DFT results

Compound & Symmetry & Theory & Lowest Γ-point phonon frequency excluding acoustic modes (imaginary reported as negative) [cm-1] \\
\hline
tetragonal AlGa$_2$PSb$_2$ & I-4m2, No. 119 & DFT-PBEsol & 54.14 \\
trigonal NiCuAs$_2$ & P-3m1, No. 164 & DFT-HSE06 & 94.86 \\